First-principles data

Calculations on At6Cs2Pd (I4/mmm) with r²SCAN+rVV10 yield a net moment of 0.00 μB/formula unit.
With DFT (r2SCAN), we obtain for CrRh5Sc6 (Immm) a total magnetic moment of 0.00 μB per formula unit.
With HSEsol, we obtain for S5TeTi2W (P3m1) (remark: another spin order may be lower) a net moment of 0.66 μB/formula unit.
With r²SCAN+rVV10, we obtain for CaIn7N2 (P-3m1) a magnetic moment of 0.00 μB per formula unit.
With DFT (r2SCAN), we obtain for Gd2Ir5SnB2 (P4/mbm) a magnetic moment per formula unit of 14.04 μB.
With DFT (r2SCAN), we obtain for MnCo (P4/nmm) a magnetic moment of 0.00 μB/formula unit.
With r²SCAN+U, we obtain for Li3MnOF3 (Pmmn) a total spin moment of 0.00 μB per formula unit.
With DFT (r2SCAN), we obtain for BPt3Y (I4mm) a net magnetic moment of 0.00 μB/formula unit.
With DFT (r2SCAN), we obtain for Hf3B4C (P63/mmc) a magnetic moment of 0.00 μB/formula unit.
With r²SCAN+rVV10, we obtain for BaBi2S4 (P-6) a net magnetic moment of 0.00 μB per formula unit.
Calculations on Sb2O2ICl (P-1) with DFT (r2SCAN) yield a net moment of 0.00 μB/formula unit.
Calculations on rocksalt lithium fluoride with r²SCAN+rVV10 yield a magnetic moment of 0.00 μB/formula unit.
With DFT (r2SCAN), we obtain for Ru2CrSn (Fm-3m) a total magnetic moment per formula unit of 0.00 μB.
Calculations on Be2Ir (Pnma) with DFT (PBE) yield a total spin moment of 0.00 μB/formula unit.
Calculations on YSc6Se8 (P63mc) with DFT (r2SCAN) yield a magnetic moment per formula unit of 0.00 μB.
Calculations on CaO2Sc (I41/amd) with DFT (r2SCAN) yield a magnetic moment of 0.00 μB/formula unit.
With r²SCAN+rVV10, we obtain for kaolinite Al2H4O9Si2 a total magnetic moment of 0.00 μB per formula unit.
With r²SCAN+rVV10, we obtain for Cd2InLiSe4 (Pc) a net magnetic moment per f.u. of 0.00 μ_B.
Calculations on Fe2MnPt (I4/mmm) with DFT (r2SCAN) (remark: not the ground state) yield a magnetic moment per formula unit of 9.82 μB.
With DFT (r2SCAN), we obtain for Fe2Ni2S (I4/m) a total spin moment of 7.47 μB/formula unit.
With r²SCAN+rVV10, we obtain for AgBr6IrK2 (P-3m1) a total magnetic moment per formula unit of 0.00 μB.
With hybrid DFT (HSE06), we obtain for Cs2MnO2 (I4/mmm) a magnetic moment per formula unit of 0.00 μB.
Calculations on chalcopyrite magnesium silicon arsenide (I-42d) with hybrid DFT (HSE06) yield a total magnetic moment per formula unit of 0.00 μB.
With r²SCAN+rVV10, we obtain for AuNSSi (Pna21) a total magnetic moment of 0.00 μB per formula unit.